Calculated properties

With r²SCAN, we obtain for In2HfO5 (Pnma) (at 300 K) a phonon frequency below which 50% of the heat is carried for a grain size of 100 nm of 70 cm-1 and a phonon frequency below which 90% of the heat is carried for a grain size of 100 nm of 405 cm-1. Calculations on InBa3Se4Br (I4/mcm) (at 300 K) with r2SCAN+rVV10 yield a phonon frequency below which 50% of the heat is carried for a grain size of 100 nm of 43 cm-1 and a phonon frequency below which 90% of the heat is carried for a grain size of 100 nm of 125 cm-1. With r2SCAN+rVV10, we obtain for Al3InTe4 (P6_3mc) (at 600 K) a phonon frequency below which 50% of the heat is carried for a grain size of 100 nm of 59 cm-1 and a phonon frequency below which 90% of the heat is carried for a grain size of 100 nm of 90 cm-1. Calculations on SnCa5Se6 (C2/m) (at 300 K) with r2SCAN+rVV10 yield a phonon frequency below which 50% of the heat is carried for a grain size of 100 nm of 67 cm-1 and a phonon frequency below which 90% of the heat is carried for a grain size of 100 nm of 140 cm-1. Calculations on Li8GeO6 (P6_3cm) (at 600 K) with r²SCAN yield a phonon frequency below which 50% of the heat is carried for a grain size of 100 nm of 91 cm-1 and a phonon frequency below which 90% of the heat is carried for a grain size of 100 nm of 206 cm-1. Calculations on cobalt orthogermanate (R-3m) (at 300 K) with r2SCAN+U yield a phonon frequency below which 50% of the heat is carried for a grain size of 100 nm of 116 cm-1 and a phonon frequency below which 90% of the heat is carried for a grain size of 100 nm of 234 cm-1. With r2SCAN+rVV10, we obtain for bismuth(III) sulfide (R-3m) (at 300 K) a phonon frequency below which 50% of the heat is carried for a grain size of 100 nm of 45 cm-1 and a phonon frequency below which 90% of the heat is carried for a grain size of 100 nm of 162 cm-1. With r2SCAN+U, we obtain for Ba2NiFe10Sn2O22 (P-3m1) (at 300 K) a phonon frequency below which 50% of the heat is carried for a grain size of 100 nm of 72 cm-1 and a phonon frequency below which 90% of the heat is carried for a grain size of 100 nm of 264 cm-1. Calculations on Bi4Te3S3 (R3m) (at 300 K) with r2SCAN+rVV10 yield a phonon frequency below which 50% of the heat is carried for a grain size of 100 nm of 29 cm-1 and a phonon frequency below which 90% of the heat is carried for a grain size of 100 nm of 105 cm-1. Calculations on MnGeO4 (Cmmm) (at 600 K) with r2SCAN+U yield a phonon frequency below which 50% of the heat is carried for a grain size of 100 nm of 176 cm-1 and a phonon frequency below which 90% of the heat is carried for a grain size of 100 nm of 387 cm-1. Calculations on Mg14NiCoO16 (Pmmm) (at 300 K) with r2SCAN+U yield a phonon frequency below which 50% of the heat is carried for a grain size of 100 nm of 176 cm-1 and a phonon frequency below which 90% of the heat is carried for a grain size of 100 nm of 417 cm-1. Calculations on CaGaO4B (Ccc2) (at 600 K) with r²SCAN yield a phonon frequency below which 50% of the heat is carried for a grain size of 100 nm of 56 cm-1 and a phonon frequency below which 90% of the heat is carried for a grain size of 100 nm of 212 cm-1.